Formula; Space group; Functional; Net magnetic moment [μB/formula unit]
NiZn2; Pnma, no. 62; DFT-r2SCAN; 0.00